First-principles data

When n-type conduction in BaHfV₂O₈ (space group P-3m1, No. 164) is calculated with r2SCAN with spin–orbit coupling, the Seebeck coefficient at 900 K and a carrier concentration of 1e+18 cm⁻³ is -746 uV/K, the Seebeck coefficient at 900 K and a carrier concentration of 1e+19 cm⁻³ is -548 uV/K, the Seebeck coefficient at 900 K and a carrier concentration of 1e+20 cm⁻³ is -352 uV/K and the Seebeck coefficient at 900 K and a carrier concentration of 1e+21 cm⁻³ is -171 uV/K.

When n-type conduction in β-antimony dioxide (space group C2/c, No. 15) is calculated with r2SCAN with spin–orbit coupling, the Seebeck coefficient at 900 K and a carrier concentration of 1e+18 cm⁻³ is -661 uV/K, the Seebeck coefficient at 900 K and a carrier concentration of 1e+19 cm⁻³ is -463 uV/K, the Seebeck coefficient at 900 K and a carrier concentration of 1e+20 cm⁻³ is -267 uV/K and the Seebeck coefficient at 900 K and a carrier concentration of 1e+21 cm⁻³ is -91 uV/K.

We ran HSE06 with spin–orbit coupling on n-type conduction in Rb₂PbO₃ (space group Cmc2₁, No. 36) and found that its Seebeck coefficient at 900 K and a carrier concentration of 1e+18 cm⁻³ is -546 uV/K, its Seebeck coefficient at 900 K and a carrier concentration of 1e+19 cm⁻³ is -349 uV/K and its Seebeck coefficient at 900 K and a carrier concentration of 1e+20 cm⁻³ is -166 uV/K.

When hole transport in α-trizinc divanadate is calculated with HSE06 with spin–orbit coupling, the Seebeck coefficient at 900 K and a carrier concentration of 1e+18 cm⁻³ is 771 uV/K, the Seebeck coefficient at 900 K and a carrier concentration of 1e+19 cm⁻³ is 573 uV/K, the Seebeck coefficient at 900 K and a carrier concentration of 1e+20 cm⁻³ is 377 uV/K and the Seebeck coefficient at 900 K and a carrier concentration of 1e+21 cm⁻³ is 195 uV/K.

We ran r2SCAN with spin–orbit coupling on electrons in Ag4P2S7 (space group C2/c) and found that its Seebeck coefficient at 900 K and a carrier concentration of 1e+18 cm⁻³ is -665 uV/K, its Seebeck coefficient at 900 K and a carrier concentration of 1e+19 cm⁻³ is -467 uV/K and its Seebeck coefficient at 900 K and a carrier concentration of 1e+20 cm⁻³ is -271 uV/K.

We ran HSE06 with spin–orbit coupling on n-type conduction in indium orthoniobate (space group C2/m, No. 12) and found that its Seebeck coefficient at 900 K and a carrier concentration of 1e+18 cm⁻³ is -801 uV/K, its Seebeck coefficient at 900 K and a carrier concentration of 1e+19 cm⁻³ is -602 uV/K, its Seebeck coefficient at 900 K and a carrier concentration of 1e+20 cm⁻³ is -404 uV/K and its Seebeck coefficient at 900 K and a carrier concentration of 1e+21 cm⁻³ is -204 uV/K.

When n-type conduction in dibismuth tritelluride (space group Fmm2, No. 42) is calculated with r2SCAN with spin–orbit coupling (remark: The undoped crystal's own electrons and holes change the coefficient by 10 μV/K or more up to 10¹⁸ per cm³ at 300 K, up to 10¹⁹ at 600 K and up to 10²⁰ at 900 K, and the second set's often at heavier doping and lower temperature too. Those values hang on the gap, and on giving electrons and holes the same relaxation time. r2SCAN usually makes a gap too narrow. HSE06 gives these bands a gap of 0.17 eV), the Seebeck coefficient at 900 K and a carrier concentration of 1e+18 cm⁻³ is -39 uV/K, the Seebeck coefficient at 900 K and a carrier concentration of 1e+19 cm⁻³ is -56 uV/K and the Seebeck coefficient at 900 K and a carrier concentration of 1e+20 cm⁻³ is -113 uV/K.

When holes in Na2LiAlF6 (space group P21/c) is calculated with r2SCAN with spin–orbit coupling (remark: The holes are so heavy that they may hop rather than move in bands, which the calculation assumes), the Seebeck coefficient at 900 K and a carrier concentration of 1e+18 cm⁻³ is 951 uV/K, the Seebeck coefficient at 900 K and a carrier concentration of 1e+19 cm⁻³ is 753 uV/K, the Seebeck coefficient at 900 K and a carrier concentration of 1e+20 cm⁻³ is 555 uV/K and the Seebeck coefficient at 900 K and a carrier concentration of 1e+21 cm⁻³ is 356 uV/K.

When n-type conduction in HgSnS (space group Cmcm, No. 63) is calculated with r2SCAN with spin–orbit coupling (remark: The undoped crystal's own electrons and holes change the coefficient by 10 μV/K or more up to 10²⁰ per cm³ at 300 K, up to 10²¹ at 600 K and up to 10²¹ at 900 K, and the second set's often at heavier doping and lower temperature too. Those values hang on the overlap, and on giving electrons and holes the same relaxation time. r2SCAN can close a real gap. HSE06 gives these bands no gap), the Seebeck coefficient at 900 K and a carrier concentration of 1e+18 cm⁻³ is -12 uV/K, the Seebeck coefficient at 900 K and a carrier concentration of 1e+19 cm⁻³ is -13 uV/K, the Seebeck coefficient at 900 K and a carrier concentration of 1e+20 cm⁻³ is -22 uV/K and the Seebeck coefficient at 900 K and a carrier concentration of 1e+21 cm⁻³ is -38 uV/K.

We ran r2SCAN with spin–orbit coupling on holes in CsBr3 (space group Pnma) and found that its Seebeck coefficient at 900 K and a carrier concentration of 1e+18 cm⁻³ is 772 uV/K, its Seebeck coefficient at 900 K and a carrier concentration of 1e+19 cm⁻³ is 574 uV/K, its Seebeck coefficient at 900 K and a carrier concentration of 1e+20 cm⁻³ is 375 uV/K and its Seebeck coefficient at 900 K and a carrier concentration of 1e+21 cm⁻³ is 172 uV/K.

When n-type conduction in SrIn₂N₂ (space group P6₃/mmc, No. 194) is calculated with r2SCAN with spin–orbit coupling (remark: The undoped crystal's own electrons and holes change the coefficient by 10 μV/K or more up to 10¹⁸ per cm³ at 900 K, and the second set's often at heavier doping and lower temperature too. Those values hang on the gap, and on giving electrons and holes the same relaxation time. r2SCAN usually makes a gap too narrow. HSE06 gives these bands a gap of 1.12 eV), the Seebeck coefficient at 900 K and a carrier concentration of 1e+18 cm⁻³ is -301 uV/K and the Seebeck coefficient at 900 K and a carrier concentration of 1e+19 cm⁻³ is -189 uV/K.

We ran r2SCAN with spin–orbit coupling on n-type conduction in SrAlSiN₃ (space group P2₁, No. 4) and found that its Seebeck coefficient at 900 K and a carrier concentration of 1e+18 cm⁻³ is -768 uV/K, its Seebeck coefficient at 900 K and a carrier concentration of 1e+19 cm⁻³ is -570 uV/K, its Seebeck coefficient at 900 K and a carrier concentration of 1e+20 cm⁻³ is -374 uV/K and its Seebeck coefficient at 900 K and a carrier concentration of 1e+21 cm⁻³ is -187 uV/K.

We ran r2SCAN with spin–orbit coupling on hole transport in dipotassium trisulfide (space group Cmc2₁, No. 36) and found that its Seebeck coefficient at 900 K and a carrier concentration of 1e+18 cm⁻³ is 774 uV/K, its Seebeck coefficient at 900 K and a carrier concentration of 1e+19 cm⁻³ is 583 uV/K, its Seebeck coefficient at 900 K and a carrier concentration of 1e+20 cm⁻³ is 385 uV/K and its Seebeck coefficient at 900 K and a carrier concentration of 1e+21 cm⁻³ is 185 uV/K.

We ran r2SCAN with spin–orbit coupling on hole transport in C₄H₈Cl₂GeO₂ (space group C2/c, No. 15) and found that its Seebeck coefficient at 900 K and a carrier concentration of 1e+18 cm⁻³ is 780 uV/K, its Seebeck coefficient at 900 K and a carrier concentration of 1e+19 cm⁻³ is 582 uV/K, its Seebeck coefficient at 900 K and a carrier concentration of 1e+20 cm⁻³ is 384 uV/K and its Seebeck coefficient at 900 K and a carrier concentration of 1e+21 cm⁻³ is 185 uV/K.

We ran r2SCAN with spin–orbit coupling on hole transport in lithium rubidium sulphate (space group P2₁/c, No. 14) (remark: The holes are so heavy that they may hop rather than move in bands, which the calculation assumes) and found that its Seebeck coefficient at 900 K and a carrier concentration of 1e+18 cm⁻³ is 873 uV/K, its Seebeck coefficient at 900 K and a carrier concentration of 1e+19 cm⁻³ is 675 uV/K, its Seebeck coefficient at 900 K and a carrier concentration of 1e+20 cm⁻³ is 476 uV/K and its Seebeck coefficient at 900 K and a carrier concentration of 1e+21 cm⁻³ is 278 uV/K.

We ran HSE06 with spin–orbit coupling on electrons in TlH2PO3 (space group Pna21) and found that its Seebeck coefficient at 900 K and a carrier concentration of 1e+18 cm⁻³ is -618 uV/K, its Seebeck coefficient at 900 K and a carrier concentration of 1e+19 cm⁻³ is -421 uV/K, its Seebeck coefficient at 900 K and a carrier concentration of 1e+20 cm⁻³ is -229 uV/K and its Seebeck coefficient at 900 K and a carrier concentration of 1e+21 cm⁻³ is -75 uV/K.

We ran r2SCAN with spin–orbit coupling on n-type conduction in Ba₂BiScO₅ (space group Cmc2₁, No. 36) and found that its Seebeck coefficient at 900 K and a carrier concentration of 1e+18 cm⁻³ is -715 uV/K, its Seebeck coefficient at 900 K and a carrier concentration of 1e+19 cm⁻³ is -516 uV/K, its Seebeck coefficient at 900 K and a carrier concentration of 1e+20 cm⁻³ is -318 uV/K and its Seebeck coefficient at 900 K and a carrier concentration of 1e+21 cm⁻³ is -122 uV/K.

When electrons in KNbS2 (space group P63/mmc) is calculated with HSE06 with spin–orbit coupling, the Seebeck coefficient at 900 K and a carrier concentration of 1e+18 cm⁻³ is -751 uV/K, the Seebeck coefficient at 900 K and a carrier concentration of 1e+19 cm⁻³ is -558 uV/K, the Seebeck coefficient at 900 K and a carrier concentration of 1e+20 cm⁻³ is -360 uV/K and the Seebeck coefficient at 900 K and a carrier concentration of 1e+21 cm⁻³ is -169 uV/K.

When electrons in SrCaZnAs2 (space group Cmc21) is calculated with HSE06 with spin–orbit coupling, the Seebeck coefficient at 900 K and a carrier concentration of 1e+18 cm⁻³ is -544 uV/K, the Seebeck coefficient at 900 K and a carrier concentration of 1e+19 cm⁻³ is -348 uV/K and the Seebeck coefficient at 900 K and a carrier concentration of 1e+20 cm⁻³ is -168 uV/K.

We ran HSE06 with spin–orbit coupling on hole transport in SnSe₃ (space group P2₁/m, No. 11) and found that its Seebeck coefficient at 900 K and a carrier concentration of 1e+18 cm⁻³ is 21 uV/K, its Seebeck coefficient at 900 K and a carrier concentration of 1e+19 cm⁻³ is 22 uV/K, its Seebeck coefficient at 900 K and a carrier concentration of 1e+20 cm⁻³ is 28 uV/K and its Seebeck coefficient at 900 K and a carrier concentration of 1e+21 cm⁻³ is 37 uV/K.

We ran r2SCAN with spin–orbit coupling on electrons in ZrTiSe4 (space group P2/m) (remark: The undoped crystal's own electrons and holes change the coefficient by 10 μV/K or more up to 10²⁰ per cm³ at 300 K, up to 10²⁰ at 600 K and up to 10²¹ at 900 K, and the second set's often at heavier doping and lower temperature too. Those values, of which some even have their sign reversed, hang on the overlap, and on giving electrons and holes the same relaxation time. r2SCAN can close a real gap. HSE06 gives these bands a gap of 0.23 eV) and found that its Seebeck coefficient at 900 K and a carrier concentration of 1e+18 cm⁻³ is 22 uV/K, its Seebeck coefficient at 900 K and a carrier concentration of 1e+19 cm⁻³ is 19 uV/K, its Seebeck coefficient at 900 K and a carrier concentration of 1e+20 cm⁻³ is -17 uV/K and its Seebeck coefficient at 900 K and a carrier concentration of 1e+21 cm⁻³ is -133 uV/K.

When n-type conduction in KAuS (space group Cmcm, No. 63) is calculated with HSE06 with spin–orbit coupling, the Seebeck coefficient at 900 K and a carrier concentration of 1e+18 cm⁻³ is -578 uV/K, the Seebeck coefficient at 900 K and a carrier concentration of 1e+19 cm⁻³ is -380 uV/K, the Seebeck coefficient at 900 K and a carrier concentration of 1e+20 cm⁻³ is -193 uV/K and the Seebeck coefficient at 900 K and a carrier concentration of 1e+21 cm⁻³ is -90 uV/K.

When hole transport in dibarium silicide (space group Pnma, No. 62) is calculated with HSE06 with spin–orbit coupling, the Seebeck coefficient at 900 K and a carrier concentration of 1e+19 cm⁻³ is 143 uV/K, the Seebeck coefficient at 900 K and a carrier concentration of 1e+20 cm⁻³ is 232 uV/K and the Seebeck coefficient at 900 K and a carrier concentration of 1e+21 cm⁻³ is 120 uV/K.

We ran r2SCAN with spin–orbit coupling on n-type conduction in silver tantalate (space group R-3c, No. 167) and found that its Seebeck coefficient at 900 K and a carrier concentration of 1e+18 cm⁻³ is -736 uV/K, its Seebeck coefficient at 900 K and a carrier concentration of 1e+19 cm⁻³ is -538 uV/K, its Seebeck coefficient at 900 K and a carrier concentration of 1e+20 cm⁻³ is -341 uV/K and its Seebeck coefficient at 900 K and a carrier concentration of 1e+21 cm⁻³ is -152 uV/K.

We ran HSE06 with spin–orbit coupling on hole transport in MgZrN₂ (space group I4₁/amd, No. 141) and found that its Seebeck coefficient at 900 K and a carrier concentration of 1e+18 cm⁻³ is 693 uV/K, its Seebeck coefficient at 900 K and a carrier concentration of 1e+19 cm⁻³ is 495 uV/K, its Seebeck coefficient at 900 K and a carrier concentration of 1e+20 cm⁻³ is 302 uV/K and its Seebeck coefficient at 900 K and a carrier concentration of 1e+21 cm⁻³ is 141 uV/K.

When n-type conduction in AgHfF₅ (space group Immm, No. 71) is calculated with r2SCAN with spin–orbit coupling, the Seebeck coefficient at 900 K and a carrier concentration of 1e+18 cm⁻³ is -580 uV/K, the Seebeck coefficient at 900 K and a carrier concentration of 1e+19 cm⁻³ is -383 uV/K, the Seebeck coefficient at 900 K and a carrier concentration of 1e+20 cm⁻³ is -195 uV/K and the Seebeck coefficient at 900 K and a carrier concentration of 1e+21 cm⁻³ is -59 uV/K.

We ran HSE06 with spin–orbit coupling on hole transport in LiCuO (space group I4/mmm, No. 139) and found that its Seebeck coefficient at 900 K and a carrier concentration of 1e+18 cm⁻³ is 734 uV/K, its Seebeck coefficient at 900 K and a carrier concentration of 1e+19 cm⁻³ is 536 uV/K, its Seebeck coefficient at 900 K and a carrier concentration of 1e+20 cm⁻³ is 340 uV/K and its Seebeck coefficient at 900 K and a carrier concentration of 1e+21 cm⁻³ is 157 uV/K.

When electrons in ThNI (space group P4/nmm) is calculated with r2SCAN with spin–orbit coupling, the Seebeck coefficient at 900 K and a carrier concentration of 1e+18 cm⁻³ is -630 uV/K, the Seebeck coefficient at 900 K and a carrier concentration of 1e+19 cm⁻³ is -432 uV/K, the Seebeck coefficient at 900 K and a carrier concentration of 1e+20 cm⁻³ is -238 uV/K and the Seebeck coefficient at 900 K and a carrier concentration of 1e+21 cm⁻³ is -96 uV/K.

We ran r2SCAN with spin–orbit coupling on hole transport in CaMgP₂Se₆ (space group R3, No. 146) and found that its Seebeck coefficient at 900 K and a carrier concentration of 1e+18 cm⁻³ is 784 uV/K, its Seebeck coefficient at 900 K and a carrier concentration of 1e+19 cm⁻³ is 586 uV/K, its Seebeck coefficient at 900 K and a carrier concentration of 1e+20 cm⁻³ is 388 uV/K and its Seebeck coefficient at 900 K and a carrier concentration of 1e+21 cm⁻³ is 197 uV/K.

We ran HSE06 with spin–orbit coupling on hole transport in lanthanum hydride oxide (space group P4/nmm, No. 129) and found that its Seebeck coefficient at 900 K and a carrier concentration of 1e+18 cm⁻³ is 630 uV/K, its Seebeck coefficient at 900 K and a carrier concentration of 1e+19 cm⁻³ is 432 uV/K and its Seebeck coefficient at 900 K and a carrier concentration of 1e+20 cm⁻³ is 240 uV/K.

We ran HSE06 with spin–orbit coupling on n-type conduction in Sr₃GaP₃ (space group Cmce, No. 64) and found that its Seebeck coefficient at 900 K and a carrier concentration of 1e+18 cm⁻³ is -571 uV/K, its Seebeck coefficient at 900 K and a carrier concentration of 1e+19 cm⁻³ is -375 uV/K, its Seebeck coefficient at 900 K and a carrier concentration of 1e+20 cm⁻³ is -195 uV/K and its Seebeck coefficient at 900 K and a carrier concentration of 1e+21 cm⁻³ is -74 uV/K.

When hole transport in HgZnTe₂ (space group Cm, No. 8) is calculated with r2SCAN with spin–orbit coupling (remark: The undoped crystal's own electrons and holes change the coefficient by 10 μV/K or more up to 10¹⁸ per cm³ at 600 K and up to 10¹⁹ at 900 K, and the second set's often at heavier doping and lower temperature too. Those values, of which some even have their sign reversed, hang on the gap, and on giving electrons and holes the same relaxation time. r2SCAN usually makes a gap too narrow. HSE06 gives these bands a gap of 0.72 eV), the Seebeck coefficient at 900 K and a carrier concentration of 1e+18 cm⁻³ is -83 uV/K, the Seebeck coefficient at 900 K and a carrier concentration of 1e+19 cm⁻³ is 313 uV/K, the Seebeck coefficient at 900 K and a carrier concentration of 1e+20 cm⁻³ is 212 uV/K and the Seebeck coefficient at 900 K and a carrier concentration of 1e+21 cm⁻³ is 78 uV/K.